compound & symmetry & method & remark & elastic modulus C11 [GPa] & elastic modulus C12 [GPa] & elastic modulus C13 [GPa] & elastic modulus C33 [GPa] & elastic modulus C44 [GPa] \\
\hline
InBN2 & R3m & PET-OMAD-S (machine-learned potential) & doubtful: the cell is unstable against strain in DFT & 59.80 & 291.5 & 109.8 & 527.0 & 66.88 \\
TiNbSi & P4/nmm & hybrid DFT (HSE06) & doubtful: the cell is unstable against strain in DFT & 177.0 & 210.7 & 86.52 & 368.4 & 81.60 \\
NaRb₂TlI₆ & R-3 & DFT-PBEsol & - & 20.09 & 12.82 & 8.12 & 13.41 & -1.07 \\
TlAgSe & P4/nmm & PET-MAD-S 1.6 (machine-learned potential) & - & 45.18 & 16.33 & 22.17 & 25.62 & -2.22 \\